Calculated properties

GaNa3Se3 (P21/c, monoclinic) / HSE06 / computed least direct gap 3.28 eV / computed band gap with spin-orbit coupling 3.19 eV